{"compound": "Hg5Te4S", "space_group": "R3m", "method": "r²SCAN + spin-orbit coupling", "remark": "The undoped crystal's own electrons and holes change the coefficient by 10 μV/K or more up to 10¹⁹ per cm³ at 300 K, up to 10²⁰ at 600 K and up to 10²⁰ at 900 K, and the second set's often at heavier doping and lower temperature too. Those values, of which some even have their sign reversed, hang on the gap, and on giving electrons and holes the same relaxation time. r2SCAN usually makes a gap too narrow", "a-axis electrical conductivity per relaxation time σ/τ of the undoped material at 300 K [×10¹⁸ per Ω m s]": 0.85, "a-axis electrical conductivity per relaxation time σ/τ of the undoped material at 600 K [×10¹⁸ per Ω m s]": 2.6, "a-axis electrical conductivity per relaxation time σ/τ of the undoped material at 900 K [×10¹⁸ per Ω m s]": 4.9}
{"compound": "Ag2CdSnSe2S2", "space_group": "Fmm2", "system": "substitutional N on the S site, in the growth that favours it most", "method": "r²SCAN+rVV10 with HSE06 band edges", "ΔH_f (E_F = E_VBM + E_g/2) [eV]": 3.63}
{"compound": "Ag2ZnSnTe4", "space_group": "I-4", "system": "Sn vacancy", "method": "r²SCAN+rVV10 with HSE06 band edges", "remark": "further charges may be stable", "number of unpaired electrons (q = +2)": 0.00, "number of unpaired electrons (q = 0)": 0.00, "number of unpaired electrons (q = -1)": 1, "number of unpaired electrons (q = -3)": 1}
{"compound": "Ni4Cu2Si7", "space_group": "C2/m", "method": "r²SCAN", "imaginary part of the interband dielectric function at 3 eV": 17, "imaginary part of the interband dielectric function at 5 eV": 9.6}
{"compound": "PdPtCu2", "space_group": "Cmmm", "method": "r²SCAN", "V_zz(Pd) [×10²¹ V/m²]": 1.03, "magnitude of C_Q(Pd) [MHz]": 16.4, "position of the highest-frequency peak in the palladium NQR spectrum [MHz]": 4.71, "V_zz(Cu) [×10²¹ V/m²]": -0.83, "η_Q(Cu)": 0.39}
{"compound": "ScInTe3", "space_group": "Cmc21", "system": "H at an interstitial site", "method": "r²SCAN+rVV10 with HSE06 band edges", "(1−/1+) defect level above the top of the valence band [eV]": 0.82, "(1−/1+) defect level below the bottom of the conduction band [eV]": 0.34}
{"compound": "Sc4Pt5Cu", "space_group": "P4/mmm", "method": "r²SCAN", "density of states at the Fermi level with spin-orbit coupling [per eV per atom]": 0.35, "cohesive energy per atom with spin-orbit coupling (SOC) [eV atom⁻¹]": 5.68}
{"compound": "FeUI6", "space_group": "C2/m", "method": "r²SCAN+U+rVV10", "Fe 3d electron count per atom (filled states)": 6.3, "band center ε_3d − E_VBM of occupied Fe states [eV]": -4.72, "U 6d electron count per atom (filled states)": 2.5, "U 5f electron count per atom (filled states)": 2.9, "band center ε_5f − E_VBM of occupied U states [eV]": -0.56, "I 5p electron count per atom (filled states)": 5.2}
{"compound": "ZrSn2S6", "space_group": "P-31m", "system": "sheet, 2 layers", "method": "GW (G0W0@PBE)", "calculated electronic band gap [eV]": 2.1}
{"compound": "La6CoAg2", "space_group": "P21/c", "method": "r²SCAN", "V_zz(Co) [×10²¹ V/m²]": -4.14, "η_Q(Co)": 0.47, "magnitude of C_Q(Co) [MHz]": 42.0, "position of the highest-frequency peak in the cobalt NQR spectrum [MHz]": 8.80, "V_zz(Ag) [×10²¹ V/m²]": -3.40, "η_Q(Ag)": 0.89}
{"compound": "Ti(SeO3)2", "space_group": "P21/c", "system": "substitutional Cl on the O site, site 4e at 0.1 0.05 0.75, in the growth that favours it most", "method": "r²SCAN with HSE06 band edges", "remark": "further charges may be stable", "ΔE_f(q = +1) with the Fermi energy at the VBM [eV]": -1.03}
{"compound": "ZrPdSi", "space_group": "Pnma", "method": "r²SCAN", "vibrational Helmholtz free energy at 50 K [meV per atom]": 39, "vibrational Helmholtz free energy at 100 K [meV per atom]": 37, "vibrational Helmholtz free energy at 200 K [meV per atom]": 23, "vibrational Helmholtz free energy at 298 K [meV per atom]": -2, "vibrational Helmholtz free energy at 600 K [meV per atom]": -118, "vibrational Helmholtz free energy at 1000 K [meV per atom]": -331}
{"compound": "PbB4O7", "space_group": "Pmn21", "system": "at 300 K", "method": "r²SCAN", "lattice contribution to the thermal conductivity [W m⁻¹ K⁻¹]": 9.2, "isotope-pure lattice thermal conductivity (LTC) [W m⁻¹ K⁻¹]": 9.4, "lattice thermal conductivity including grain-boundary scattering (100 nm grains) [W m⁻¹ K⁻¹]": 6.7, "lattice component of thermal diffusivity [mm²/s]": 3.6, "isochoric volumetric heat capacity [MJ/(m³ K)]": 2.52, "heat-capacity-weighted phonon–phonon linewidth in per cent of frequency": 0.91}
{"compound": "TlCaPS4", "space_group": "P21/m", "method": "r²SCAN + spin-orbit coupling", "energy separation of the spin-split valence bands [meV]": 0.00, "linear-in-k valence-band spin-splitting parameter [eV Å]": 0.00, "conduction-band spin splitting Δ_c [meV]": 0.00, "k-linear conduction-band spin-splitting coefficient [eV Å]": 0.00}
{"compound": "K2Na2CeO4", "space_group": "C2/m", "system": "at 600 K", "method": "r²SCAN", "phonon frequency below which 50% of the heat is carried for a grain size of 100 nm [cm⁻¹]": 63, "phonon frequency below which 90% of the heat is carried for a grain size of 100 nm [cm⁻¹]": 238}
{"compound": "LiInI4", "space_group": "P21/c", "method": "r²SCAN", "clamped-ion permittivity ε_∞ computed with the r2SCAN functional": 4.08}